First-principles data

Within PBEsol+DMFT, NiIr2 in No. 164 ([11-20] axis strained uniaxially by -1%) is found to have an electronic heat capacity coefficient γ of 10.218 mJ/(mol K²).
Within PBEsol+DMFT, NiVSi in No. 62 ([001] axis strained uniaxially by -1.2%) is found to have an electronic heat capacity coefficient γ of 8.139 mJ/(mol K²).
Within PBEsol+DMFT, the (001) surface plane of CuPd8Si2 in No. 71 (11.4-Å-thick slab) is found to have an electronic heat capacity coefficient γ of 7.38 mJ/(mol K²).
Within PBEsol+DMFT, Co6Ti2ZrP6 in No. 69 is found to have an electronic heat capacity coefficient γ of 56.25 mJ/(mol K²).